compound & space group & functional & result \\
\hline
ZrZn$_{2}$Ge$_{2}$ (zirconium zinc germanide) & Cmcm & DFT (r2SCAN) & elastic stiffness constant C$_{44}$ 35.5 GPa; elastic stiffness constant C$_{55}$ 84.2 GPa; elastic stiffness constant C$_{66}$ 43.6 GPa \\
C$_{12}$H$_{24}$CuN$_{10}$O$_{8}$ & P$\bar{1}$ & r2SCAN+rVV10 & elastic stiffness constant C$_{44}$ 25.2 GPa; elastic stiffness constant C$_{55}$ 2.9 GPa; elastic stiffness constant C$_{66}$ 1.2 GPa; elastic stiffness constant C$_{14}$ 2.3 GPa; elastic stiffness constant C$_{15}$ -0.1 GPa; elastic stiffness constant C$_{16}$ -0.2 GPa \\
TiPd5In4 & P4/mmm & DFT (r2SCAN) & elastic stiffness constant C$_{11}$ 169 GPa; elastic stiffness constant C$_{12}$ 131 GPa; elastic stiffness constant C$_{13}$ 118 GPa; elastic stiffness constant C$_{33}$ 170 GPa; elastic stiffness constant C$_{44}$ 55.2 GPa; elastic stiffness constant C$_{66}$ 66.9 GPa \\
intermetallic BaPb & Cmcm & DFT (r2SCAN) & elastic stiffness constant C$_{44}$ 11.9 GPa; elastic stiffness constant C$_{55}$ 28.9 GPa; elastic stiffness constant C$_{66}$ 9.5 GPa \\
1T-MnSe2 & P-3m1 & r2SCAN+rVV10 & elastic stiffness constant C$_{11}$ 109 GPa; elastic stiffness constant C$_{12}$ 27.8 GPa; elastic stiffness constant C$_{13}$ 24.2 GPa; elastic stiffness constant C$_{33}$ 35.7 GPa; elastic stiffness constant C$_{44}$ 12.6 GPa; elastic stiffness constant C$_{14}$ -6.2 GPa \\
La$_{2}$Rh$_{3}$As (lanthanum rhodium arsenide) & R$\bar{3}$m & DFT (r2SCAN) & elastic stiffness constant C$_{11}$ 203 GPa; elastic stiffness constant C$_{12}$ 71.4 GPa; elastic stiffness constant C$_{13}$ 105 GPa; elastic stiffness constant C$_{33}$ 236 GPa; elastic stiffness constant C$_{44}$ 1.6 GPa; elastic stiffness constant C$_{14}$ -2.1 GPa \\
Ca2NbN3 & C2/c & DFT (r2SCAN) & elastic stiffness constant C$_{46}$ -4.6 GPa \\
intermetallic Nb$_{3}$MnFe$_{8}$ & R3m & DFT (r2SCAN) & elastic stiffness constant C$_{11}$ 305 GPa; elastic stiffness constant C$_{12}$ 111 GPa; elastic stiffness constant C$_{13}$ 98.1 GPa; elastic stiffness constant C$_{33}$ 313 GPa; elastic stiffness constant C$_{44}$ 96.1 GPa; elastic stiffness constant C$_{14}$ -13.4 GPa \\
intermetallic Ta$_{2}$NiRuSn$_{2}$ & I$\bar{4}$2d & DFT (r2SCAN) & elastic stiffness constant C$_{11}$ 282 GPa; elastic stiffness constant C$_{12}$ 119 GPa; elastic stiffness constant C$_{13}$ 118 GPa; elastic stiffness constant C$_{33}$ 281 GPa; elastic stiffness constant C$_{44}$ 79.6 GPa; elastic stiffness constant C$_{66}$ 79.6 GPa \\
MnMoO$_{3}$(SeO$_{3}$)·H$_{2}$O & P$\bar{1}$ & r2SCAN+U & elastic stiffness constant C$_{45}$ -13.3 GPa; elastic stiffness constant C$_{46}$ 1.0 GPa; elastic stiffness constant C$_{56}$ -0.3 GPa \\
BaSrCuO$_{4}$ (barium strontium copper oxide) & I4mm & DFT (r2SCAN) & elastic stiffness constant C$_{11}$ 198 GPa; elastic stiffness constant C$_{12}$ 68.3 GPa; elastic stiffness constant C$_{13}$ 62.3 GPa; elastic stiffness constant C$_{33}$ 186 GPa; elastic stiffness constant C$_{44}$ 45.0 GPa; elastic stiffness constant C$_{66}$ 63.8 GPa \\
GeO$_{2}$ & Ima2 & DFT (r2SCAN) & elastic stiffness constant C$_{44}$ 10.2 GPa; elastic stiffness constant C$_{55}$ 13.7 GPa; elastic stiffness constant C$_{66}$ 27.3 GPa \\
SrBiTeO$_{6}$ & P$\bar{3}$1c & DFT (r2SCAN) & elastic stiffness constant C$_{11}$ 181 GPa; elastic stiffness constant C$_{12}$ 106 GPa; elastic stiffness constant C$_{13}$ 49.6 GPa; elastic stiffness constant C$_{33}$ 79.6 GPa; elastic stiffness constant C$_{44}$ 38.7 GPa; elastic stiffness constant C$_{15}$ 11.1 GPa \\
Zr$_{4}$C$_{2}$SeS & P$\bar{6}$m2 & DFT (r2SCAN) & elastic stiffness constant C$_{11}$ 298 GPa; elastic stiffness constant C$_{12}$ 88.7 GPa; elastic stiffness constant C$_{13}$ 100 GPa; elastic stiffness constant C$_{33}$ 320 GPa; elastic stiffness constant C$_{44}$ 133 GPa \\
C$_{20}$H$_{16}$Cl$_{2}$N$_{4}$O$_{8}$Pt & P$\bar{1}$ & r2SCAN+rVV10 & elastic stiffness constant C$_{45}$ 3.0 GPa; elastic stiffness constant C$_{46}$ 4.1 GPa; elastic stiffness constant C$_{56}$ 0.9 GPa \\
intermetallic Gd$_{3}$Ni & Pnma & DFT (r2SCAN) & elastic stiffness constant C$_{11}$ 82.9 GPa; elastic stiffness constant C$_{12}$ 24.8 GPa; elastic stiffness constant C$_{13}$ 31.0 GPa; elastic stiffness constant C$_{22}$ 72.2 GPa; elastic stiffness constant C$_{23}$ 32.7 GPa; elastic stiffness constant C$_{33}$ 77.0 GPa \\
Ti$_{6}$PdSb$_{2}$ (titanium palladium antimonide) & P$\bar{6}$2m & DFT (r2SCAN) & elastic stiffness constant C$_{11}$ 221 GPa; elastic stiffness constant C$_{12}$ 106 GPa; elastic stiffness constant C$_{13}$ 89.5 GPa; elastic stiffness constant C$_{33}$ 173 GPa; elastic stiffness constant C$_{44}$ 78.2 GPa \\
Cu(C$_{4}$H$_{4}$N$_{2}$)(SCN) & P2$_{1}$ & r2SCAN+rVV10 and r2SCAN & elastic stiffness constant C$_{11}$ 26.8 GPa; elastic stiffness constant C$_{12}$ 8.5 GPa; elastic stiffness constant C$_{13}$ 15.7 GPa; elastic stiffness constant C$_{22}$ 59.2 GPa; elastic stiffness constant C$_{23}$ 13.9 GPa; elastic stiffness constant C$_{33}$ 32.2 GPa \\
La$_{4}$C$_{5}$Cl$_{2}$ & C2/m & DFT (r2SCAN) & elastic stiffness constant C$_{44}$ 34.8 GPa; elastic stiffness constant C$_{55}$ 44.2 GPa; elastic stiffness constant C$_{66}$ 24.7 GPa; elastic stiffness constant C$_{15}$ -34.9 GPa; elastic stiffness constant C$_{25}$ 16.1 GPa; elastic stiffness constant C$_{35}$ -7.0 GPa \\
YZrB$_{4}$ (yttrium zirconium boride) & Immm & DFT (r2SCAN) & elastic stiffness constant C$_{44}$ 210 GPa; elastic stiffness constant C$_{55}$ 210 GPa; elastic stiffness constant C$_{66}$ 215 GPa \\
Au2AgIn & I-4m2 & DFT (r2SCAN) & elastic stiffness constant C$_{11}$ 133 GPa; elastic stiffness constant C$_{12}$ 118 GPa; elastic stiffness constant C$_{13}$ 101 GPa; elastic stiffness constant C$_{33}$ 130 GPa; elastic stiffness constant C$_{44}$ 27.1 GPa; elastic stiffness constant C$_{66}$ 41.0 GPa \\
Zr$_{2}$Ru$_{5}$Si$_{3}$ (zirconium ruthenium silicide) & Cmc2$_{1}$ & DFT (r2SCAN) & elastic stiffness constant C$_{55}$ 112 GPa; elastic stiffness constant C$_{66}$ 115 GPa \\
intermetallic Zr$_{2}$Al$_{3}$ & Fdd2 & DFT (r2SCAN) & elastic stiffness constant C$_{11}$ 246 GPa; elastic stiffness constant C$_{12}$ 55.2 GPa; elastic stiffness constant C$_{13}$ 49.3 GPa; elastic stiffness constant C$_{22}$ 211 GPa; elastic stiffness constant C$_{23}$ 75.6 GPa; elastic stiffness constant C$_{33}$ 220 GPa \\
SrRh2Al5 & Immm & DFT (r2SCAN) & elastic stiffness constant C$_{44}$ 37.1 GPa; elastic stiffness constant C$_{55}$ 44.9 GPa; elastic stiffness constant C$_{66}$ 58.4 GPa \\
intermetallic Sr$_{3}$NiZn$_{3}$ & C2/m & DFT (r2SCAN) & elastic stiffness constant C$_{44}$ 17.6 GPa; elastic stiffness constant C$_{55}$ 13.3 GPa; elastic stiffness constant C$_{66}$ 12.5 GPa; elastic stiffness constant C$_{15}$ 0.4 GPa; elastic stiffness constant C$_{25}$ 4.1 GPa; elastic stiffness constant C$_{35}$ -2.9 GPa \\
AuSO$_{4}$ & P$\bar{1}$ & r2SCAN+rVV10 & elastic stiffness constant C$_{44}$ 10.6 GPa; elastic stiffness constant C$_{55}$ 23.7 GPa; elastic stiffness constant C$_{66}$ 17.1 GPa; elastic stiffness constant C$_{14}$ 0.1 GPa; elastic stiffness constant C$_{15}$ -4.4 GPa; elastic stiffness constant C$_{16}$ -3.0 GPa \\
Bi3O3S & R-3 & DFT (r2SCAN) & elastic stiffness constant C$_{15}$ -7.8 GPa \\
PbTiO$_{3}$ (lead titanium oxide) & P2$_{1}$/m & r2SCAN+rVV10 & elastic stiffness constant C$_{46}$ -3.0 GPa \\
Ti$_{16}$C$_{5}$N$_{3}$ & Cm & DFT (r2SCAN) & elastic stiffness constant C$_{46}$ 1.8 GPa \\
Rb$_{3}$VO$_{3}$S & P2$_{1}$/m & DFT (r2SCAN) & elastic stiffness constant C$_{44}$ 16.5 GPa; elastic stiffness constant C$_{55}$ 14.9 GPa; elastic stiffness constant C$_{66}$ 12.8 GPa; elastic stiffness constant C$_{15}$ 3.3 GPa; elastic stiffness constant C$_{25}$ 0.9 GPa; elastic stiffness constant C$_{35}$ -1.0 GPa \\
C14H8CdN4O4 & P21/c & r2SCAN+rVV10 & elastic stiffness constant C$_{44}$ 17.4 GPa; elastic stiffness constant C$_{55}$ 18.2 GPa; elastic stiffness constant C$_{66}$ 19.3 GPa; elastic stiffness constant C$_{15}$ -9.6 GPa; elastic stiffness constant C$_{25}$ -7.5 GPa; elastic stiffness constant C$_{35}$ -23.1 GPa \\
Ag5Bi2O6 & P-31m & DFT (r2SCAN) & elastic stiffness constant C$_{11}$ 113 GPa; elastic stiffness constant C$_{12}$ 91.0 GPa; elastic stiffness constant C$_{13}$ 84.8 GPa; elastic stiffness constant C$_{33}$ 180 GPa; elastic stiffness constant C$_{44}$ 8.0 GPa; elastic stiffness constant C$_{15}$ -2.2 GPa \\